Simulation summary

With r²SCAN, we obtain for hexagonal Cu<sub>2</sub>MgY (P6<sub>3</sub>/mmc, no. 194) (remark: metallic, and in good metals electrons carry most of the heat) an electronic thermal conductivity by Wiedemann Franz at 300 K of 29 W/(m K), a bulk over shear modulus of 2.67, a longitudinal sound speed of 4.60 km/s, a transverse sound speed of 2.30 km/s, a mean sound speed of 2.58 km/s, a Debye temperature of 290 K and a minimum lattice thermal conductivity of 0.73 W/(m K). With r2SCAN+rVV10, we obtain for NbPd2Te3 (P21/m) (remark: metallic, and in good metals electrons carry most of the heat) an electronic thermal conductivity by Wiedemann Franz at 300 K (r2SCAN) of 5.6 W/(m K), a bulk over shear modulus of 1.93, a longitudinal sound speed of 2.87 km/s, a transverse sound speed of 1.59 km/s, a mean sound speed of 1.77 km/s, a Debye temperature of 181 K and a minimum lattice thermal conductivity of 0.40 W/(m K).